First-principles data

AlCuNiMn [F-43m] by DFT (r2SCAN) => L* 73, a* 1, yellowness (b*) 3, CIELAB chroma 4